Computed values

CsKPt (space group P63/mmc); r²SCAN+rVV10; magnetic moment 0.00 μB per formula unit
LaZrF7 (space group P21); r²SCAN+rVV10; magnetic moment 0.00 μB/formula unit
TaSi2 (space group I4/mmm); PBEsol; total magnetic moment per formula unit 0.00 μ_B
Ta4FeP (space group P4/mcc); PBEsol; magnetic moment 0.00 μB/formula unit
TaFePtPd (space group I-4m2); MS1 (remark: another spin order may be lower); net magnetic moment 2.01 μB per formula unit
TiSbI3Cl4 (space group P-3); r²SCAN+D4; net moment 0.00 μB/formula unit
NaCd4As3 (space group R-3m); r2SCAN; total spin moment 0.00 μB per formula unit
Gd3SbO3 (space group C2/m); r2SCAN; total spin moment 0.00 μB per formula unit
Co5As (space group Cmmm); HSE06 (remark: doubtful: the cell isn't fully relaxed; another spin order may be lower); net magnetic moment 9.68 μB per formula unit
lanthanum(III) telluride (space group R-3c); r²SCAN+D4; magnetic moment 0.00 μB per formula unit
Zr2CrN (space group P-3m1); rMGGAC; net magnetic moment 0.00 μB per formula unit
YFe10Si2 (space group C2/m); r2SCAN; magnetic moment per formula unit 24.16 μB
Ca2Ni5O8 (space group C2/m); r²SCAN+U; total magnetic moment per formula unit 4.00 μB
Cs2BiCl4F (space group P4/mmm); r²SCAN+rVV10; net moment per formula unit 0.00 μB
Al2O2(CO3) (space group P21); r²SCAN+rVV10; magnetic moment 0.00 μB per formula unit
K2ThP2 (space group P-3m1); r²SCAN+rVV10; total spin moment 0.00 μB per formula unit
SrAg2F11 (space group I4/mcm); r2SCAN; net moment 0.00 μB/formula unit
LaCoSn (space group P4/nmm); r2SCAN (remark: other calculations of this phase find no net moment); magnetic moment 1.73 μB per formula unit
Ni2Pt2Ag5 (space group Immm); PBEsol (remark: another spin order may be lower); magnetic moment 0.76 μB per formula unit
La3Mg4Si4 (space group Immm); r2SCAN; total magnetic moment 0.00 μB per formula unit
Rb3Na2Y5O10 (space group C2/m); r2SCAN; total magnetic moment per formula unit 0.00 μ_B
ArTlTaCl6 (space group F-43m); r²SCAN+rVV10; magnetic moment 0.00 μB/formula unit
GdPd2Al3 (space group P6/mmm); PBE; net magnetic moment 0.00 μB per formula unit
Ta4C3N (space group Pm-3m); r2SCAN; total magnetic moment per formula unit 0.00 μB